Simulation summary

Compound & Symmetry & Functional & Remark & Result \\
\hline
Ti$_{3}$B$_{4}$ & Immm, no. 71 & PET-OMat-S (machine-learned potential) & - & unit cell volume 136.3 Å³; number of atoms in the cell 14 \\
Mg6Bi3As & Cm & DFT (PBEsol) & - & cell volume V 518.0 Å³; number of atoms in the cell 20; volume per atom 25.90 Å³ \\
Ge4S3SeTe4 & P3m1 & rVV10 & - & unit cell volume (12 atoms) 309.5 Å³ \\
TaNbSb & P4/nmm, no. 129 & r2SCAN meta-GGA & - & unit cell volume (Z = 2) 128.0 Å³ \\
MgGaAlSe$_{2}$Te$_{2}$ & P1, no. 1 & r2SCAN meta-GGA & - & cell volume V (Z = 1) 204.0 Å³ \\
radium nitrate & P-1, no. 2 & r²SCAN+rVV10 & - & cell volume (Z = 2) 263.7 Å³ \\
HgInAsSe & R3m, no. 160 & r2SCAN meta-GGA & - & unit cell volume (hexagonal axes, 12 atoms) 348.8 Å³; volume per atom 29.07 Å³ \\
Ba$_{2}$Ag$_{3}$PdZn$_{4}$ & C222, no. 21 & SevenNet-0 (machine-learned potential) & doubtful: it relaxed to a cell whose proportions differ from the given one's by over 8% & unit cell volume (20 atoms) 473.2 Å³; volume per atom 23.66 Å³ \\
CuAl$_{3}$ & I4/mmm, no. 139 & DFT (PBEsol) & - & unit cell volume (Z = 2) 118.1 Å³ \\
YThBeAl$_{2}$Si$_{3}$ & P3m1, no. 156 & DFT-LDA & - & volume of the conventional unit cell (Z = 1) 149.5 Å³ \\
V4W3MoO22 & P1 & r²SCAN+rVV10 & - & cell volume V 381.0 Å³; number of formula units Z 1; volume per atom 12.70 Å³ \\
Ca$_{2}$AlNO$_{2}$ & Cmc2$_{1}$, no. 36 & MS1 & - & unit cell volume (24 atoms) 359.1 Å³ \\
Zn$_{2}$SSe & P-4m2, no. 115 & Stillinger-Weber (force field) & - & unit-cell volume 85.91 Å³; number of formula units Z 1 \\
ordered Al$_{0.5}$Ga$_{0.5}$N & P3m1, no. 156 & HSE06 hybrid DFT & - & cell volume (12 atoms) 130.3 Å³ \\
FeCo5Cd2 & I4/mmm & BEEF-vdW & - & volume of the conventional unit cell (16 atoms) 216.9 Å³ \\
CaScMg$_{4}$Cu$_{4}$ & P-1, no. 2 & HSE12s & - & conventional cell volume 205.7 Å³; number of formula units Z 1 \\
Ge$_{6}$SiC & P3m1, no. 156 & PET-OMAD-S (machine-learned potential) & - & volume of the unit cell (Z = 1) 156.2 Å³ \\
C15 LuIr$_{2}$ & - & BLYP & - & cell volume V 443.0 Å³; number of formula units Z 8 \\
Sr$_{2}$ZnBi$_{2}$ & Ibam, no. 72 & PBE+D3 & - & volume of the conventional unit cell 678.9 Å³; number of atoms in the cell 20 \\
Si$_{3}$B$_{2}$C$_{6}$ & R-3c, no. 167 & HSE06 hybrid DFT & - & cell volume V (hexagonal axes, 66 atoms) 656.7 Å³; volume per atom 9.950 Å³ \\
Sc2WN4 & Pnma & HSEsol & - & unit cell volume (28 atoms) 356.4 Å³ \\
RuNi & R-3m, no. 166 & SevenNet-0 (machine-learned potential) & - & volume of the unit cell (hexagonal axes) 75.44 Å³; number of atoms in the cell 6 \\
SnSiGe$_{2}$ & Cm, no. 8 & GFN1-xTB (tight binding) & - & cell volume 605.3 Å³; number of formula units Z 6 \\
AgCu$_{2}$Al & R3m, no. 160 & DFT (PBEsol) & - & unit cell volume (hexagonal axes, Z = 6) 323.4 Å³ \\